DFT results

Crystal  Symmetry  Method  Result
epidote (Ca₂FeAl₂Si₃O₁₂(OH))  -  r2SCAN+U  unit cell volume (44 atoms) 461.6 Å³
ZnNi₂In  P4/mmm, #123  rMS-RPBEl  unit-cell volume (4 atoms) 54.10 Å³; volume per atom 13.52 Å³
GaGe₅  P-3m1, #164  DFT (PBEsol)  unit cell volume 111.1 Å³; number of formula units Z 1
Bi₄Sb₂Te₃  P-3m1, #164  rev-vdW-DF2  volume of the unit cell (9 atoms) 302.3 Å³
cubic GaP  -  r2SCAN+D3(BJ)-ATM  volume of the unit cell 160.3 Å³; number of formula units Z 4
Ti₄Co₇Si₄  P4₂/nmc, #137  DFT (r2SCAN)  cell volume (30 atoms) 361.5 Å³; volume per atom 12.05 Å³
Sn₂PbSSeTe  I4mm, #107  DFT (PBEsol)  unit cell volume 332.9 Å³; number of formula units Z 2
TiAuTl2  P4/mmm  DFT (r2SCAN)  conventional cell volume (Z = 1) 82.16 Å³
HgZnS2  P3m1  Stillinger-Weber (force field)  cell volume 89.26 Å³; number of formula units Z 1; volume per atom 22.31 Å³
BaAlIn₃  I4mm, #107  HSEsol  cell volume 273.7 Å³; number of atoms in the cell 10
Ti₃NbAl₂N₂  P3m1, #156  PET-MAD-S 1.6 (machine-learned potential)  cell volume V (Z = 1) 107.0 Å³
HfZrTi₂O₈  Cm, #8  SevenNet-l3i5 (machine-learned potential)  cell volume V (24 atoms) 318.6 Å³; volume per atom 13.27 Å³